Calculated properties

trigonal Ti6O (P-31c, no. 163), neutral missing O atom (v_O), under oxygen-rich conditions by r2SCAN → unrelaxed formation energy E_f 6.49 eV, change in net magnetic moment 0.0 Bohr magnetons
orthorhombic PbPdP2O7 (Pnma, no. 62) by r2SCAN → ΔE_hull 0.0 meV/atom, atomization energy per atom 4.97 eV per atom, ρ 5.41 g cm⁻³, formation enthalpy with spin-orbit coupling -1.879 eV per atom
tetragonal YCuTe2 (P-421m, no. 113) by r2SCAN+rVV10 → shortest Cu–Te distance 2.77 Å, shortest Y–Te distance 2.93 Å
cubic CsCaIrH6 (F-43m, no. 216) by rev-vdW-DF2 → lowest q = 0 optical phonon frequency ν_opt (minus sign if imaginary) 52.39 1/cm
trigonal Ba3Mg2Cu2Bi4 (P-3m1, no. 164), (0001) biaxial strain, ε = -1% by HSE06 → computed smallest valence-to-conduction band gap at the same k-point 0.550 eV
orthorhombic La3Ir4P4 (Immm, no. 71) by r2SCAN → elastic constant C11 228 GPa, elastic constant C12 110 GPa, elastic constant C13 101 GPa, elastic constant C22 267 GPa, elastic constant C23 99.0 GPa, elastic constant C33 242 GPa
Ge/Ga0.625Al0.375As interface, coherently strained to (110)-oriented Ge by HSE06 + SOC → valence band step from Ga0.625Al0.375As to Ge 0.839 eV, computed Eg(Ge) 0.716 eV, computed Eg(Al0.375Ga0.625As) 1.813 eV
cubic HfSb (P213, no. 198), (111) face, terminated by a half-occupied layer of Sb, with 3 Hf beneath by r2SCAN → work function 3.94 eV
a-Nb2Si2O9/InGaSb2 interface by r2SCAN with hybrid band edges (remark: a learned potential made the glass; this method failed its lab check) → valence-edge offset (barrier for holes) 4.547 eV
Ca4YAg5 (P4/mmm) by r2SCAN → elastic constant C11 64.7 GPa, elastic constant C12 35.2 GPa, elastic constant C13 33.6 GPa, elastic constant C33 65.0 GPa, elastic constant C44 18.7 GPa, elastic constant C66 22.2 GPa
La2Fe2P2N (C2/m) by r2SCAN + SOC → magnetocrystalline anisotropy constant 0.97 MJ/m³, magnetic anisotropy energy (MAE) 0.37 meV per magnetic atom
amorphous Al65Hf30Ta5 oxide by r2SCAN+rVV10 (remark: a learned potential made the glass) → mass density 5.858 g cm⁻³, E 156.108 GPa, average cation coordination 5.256, bond length (mean) 1.931 Å, energy of formation ΔEf -3.370 eV per atom